Calculated properties

CuMnPdO4 (Imma) by r²SCAN+U => unit cell volume (28 atoms) 307.2 Å³, volume per atom 10.97 Å³
SnGe3SSe3 (Pm) by SevenNet-l3i5 (machine-learned potential) => unit cell volume 199.8 Å³, number of formula units Z 1
HfTe2 (P-3m1) by optB88-vdW => unit cell volume (3 atoms) 92.56 Å³
TiSi4C5 (Imm2) by r²SCAN => unit cell volume 217.5 Å³, number of formula units Z 2